Computed values

Q: What does DFT (r2SCAN) give for monoclinic TiV2NbO8 (space group P2/m, monoclinic) (under 7.5 GPa)?
A: The net spin moment is 0.25 Bohr magnetons per atom.

Q: What does DFT (PBEsol) give for orthorhombic Mn5In (space group Cmmm, orthorhombic)?
A: The net spin moment is 0.54 Bohr magnetons per atom.

Q: What does r²SCANh give for triclinic Sr8Sn7AsO24 (space group P1, triclinic)?
A: The net spin moment is 0.00 Bohr magnetons per atom.

Q: What does DFT (r2SCAN) give for orthorhombic La2ZnGa3 (space group Fmmm, orthorhombic)?
A: The net spin moment is 0.06 Bohr magnetons per atom.

Q: What does DFT (r2SCAN) give for tetragonal Sr4Cu2Fe3O8Se2 (space group I4/mmm, tetragonal)?
A: The net spin moment is 0.02 Bohr magnetons per atom.

Q: What does DFT (r2SCAN) give for cubic PuGe3 (space group Pm-3m, cubic)?
A: The net spin moment is 0.00 Bohr magnetons per atom.

Q: What does hybrid DFT (HSE06) give for tetragonal Cu2BeGeTe4 (space group I-42m, tetragonal)?
A: The net spin moment is 0.00 Bohr magnetons per atom.

Q: What does DFT (r2SCAN) give for RbIrSbO6 (space group P312) (+1.8% shear strain between [11-20] and [0001])?
A: The net spin moment is 0.33 Bohr magnetons per atom.

Q: What does DFT (r2SCAN) give for triclinic Ca2CuIrO6 (space group P-1, triclinic)?
A: The net spin moment is 0.00 Bohr magnetons per atom.

Q: What does DFT (LDA) give for trigonal HgMn3Se3Te (space group P3m1, trigonal) (FM ordering)?
A: The net spin moment is 1.88 Bohr magnetons per atom.

Q: What does MVS give for orthorhombic Cr3Pt13 (space group Amm2, orthorhombic) (remark: not the ground state)?
A: The net spin moment is 0.61 Bohr magnetons per atom.

Task: estimate the r²SCAN+rVV10 result for tetragonal Ni5AsSe2 (space group I4/mmm, tetragonal).
Answer: net spin moment 0.11 Bohr magnetons per atom

Task: estimate the r²SCAN+U result for tetragonal SrMg30FeO32 (space group P4/mmm, tetragonal).
Answer: net spin moment 0.06 Bohr magnetons per atom

Q: What does DFT (r2SCAN) give for monoclinic Rb2WO4 (space group C2/m, monoclinic)?
A: The net spin moment is 0.00 Bohr magnetons per atom.

Q: What does DFT (r2SCAN) give for Ti4Fe7CuSn2Ge2 (space group Cmm2)?
A: The net spin moment is 0.09 Bohr magnetons per atom.

Q: What does DFT (r2SCAN) give for Na4Pa3O10 (space group I4/mmm)?
A: The net spin moment is 0.00 Bohr magnetons per atom.

Task: estimate the DFT (PBEsol) result for tetragonal Fe3Cu (space group P4/mmm, tetragonal) (fixed Fe3Ir cell).
Answer: net spin moment 1.91 Bohr magnetons per atom

Q: What does r²SCAN+rVV10 give for Ba2SnTe4 (space group Pbam)?
A: The net spin moment is 0.00 Bohr magnetons per atom.

Q: What does DFT (r2SCAN) give for ZrCuSiAs-type LaMnAsO (space group P4/nmm, tetragonal)?
A: The net spin moment is 0.00 Bohr magnetons per atom.

Q: What does DFT (r2SCAN) give for orthorhombic Y2Pt (space group Pnma, orthorhombic)?
A: The net spin moment is 0.00 Bohr magnetons per atom.

Task: estimate the DFT (r2SCAN) result for triclinic BaTi10S16 (space group P-1, triclinic).
Answer: net spin moment 0.00 Bohr magnetons per atom

Task: estimate the r²SCAN+rVV10 result for trigonal KScMo2O8 (space group P-3m1, trigonal).
Answer: net spin moment 0.00 Bohr magnetons per atom

Q: What does r²SCAN+rVV10 give for Cs2FeTiS4 (space group Fddd)?
A: The net spin moment is 0.00 Bohr magnetons per atom.

Q: What does HSE06+D3 give for HgP4 (space group R-3m)?
A: The net spin moment is 0.00 Bohr magnetons per atom.